First-principles data

Formula	Space group	Functional	Result
C₈H₂F₄O₄	No. 12	rVV10	unit cell volume 420.2 Å³; number of atoms in the cell 36
Ti-Mg compound Ti₂Mg	No. 63	r²SCAN+SOC	unit cell volume 221.0 Å³; number of formula units Z 4; volume per atom 18.41 Å³
MgCu₄S₃Te₂	No. 160	MACE-MPA-0 (machine-learned potential)	unit cell volume (hexagonal axes) 655.6 Å³; number of atoms in the cell 30; volume per atom 21.85 Å³
La-Au-Zn compound LaAu₂Zn₂	No. 139	DFT-PBEsol	unit cell volume (10 atoms) 202.6 Å³
LaIr₄Sn₃Sb₉ (lanthanum iridium tin antimonide)	No. 146	r²SCAN+rVV10	unit cell volume (hexagonal axes, Z = 3) 1218 Å³
Gd₂PdN₂ (gadolinium palladium nitride)	No. 139	DFT-PBE	unit cell volume (Z = 2) 158.0 Å³
Sr₂HfNbO₆ (strontium hafnium niobium oxide)	No. 123	SevenNet-0 (machine-learned potential)	unit cell volume (10 atoms) 139.7 Å³
C₂₀H₂₆O₁₆Zn₂	No. 2	r²SCAN+rVV10	unit cell volume 565.1 Å³; number of atoms in the cell 64
CsN (cesium nitride)	No. 71	DFT-r2SCAN	unit cell volume (Z = 4) 240.8 Å³
Ti5NbC3N3	Cm	DFT-r2SCAN	unit cell volume 241.3 Å³; number of formula units Z 2; volume per atom 10.06 Å³
InAl₃As₄ (indium aluminum arsenide)	No. 215	DFT-PBEsol	unit cell volume 192.9 Å³; number of formula units Z 1
YGeNO₂	No. 74	TM	unit cell volume 216.9 Å³; number of formula units Z 4